formula & symmetry & method & remark & result \\
\hline
MnTlAs$_3$S$_6$ & P31c, trigonal & HSE06 & - & computed direct gap E$_g$^dir 2.51 eV; computed fundamental gap including spin–orbit effects 2.45 eV \\
YScPtAu intermetallic & P4mm, tetragonal & r²SCAN & - & reflectance at a wavelength of 450 nm 23 %; reflectance at a wavelength of 550 nm 42 %; reflectance at a wavelength of 633 nm 52 %; reflectance at a wavelength of 650 nm 55 % \\
CsAgO(110) [I4/m]/MgTe$_2$O$_5$(010) [Pbcn] heterostructure & - & r2SCAN+rVV10 with HSE06 band edges & - & valence-band edge of CsAgO above that of MgTe$_2$O$_5$ 0.07 eV; conduction-band edge of CsAgO above that of MgTe$_2$O$_5$ -0.46 eV \\
Zr3In on Si(001) & - & r2SCAN with HSE06 band edges & this method failed its lab check & Schottky barrier Φ$_n$ 0.24 eV; Schottky barrier Φ$_p$ 0.88 eV \\